First-principles data

| Formula | Space group | Method | Average QTAIM charge of Ca [e] | Average QTAIM charge of Rh [e] | Average QTAIM charge of Sn [e] |
|---|---|---|---|---|---|
| Ca$_{3}$Rh$_{4}$Sn$_{4}$ | I-43m | r²SCAN | 1.42 | -0.98 | -0.08 |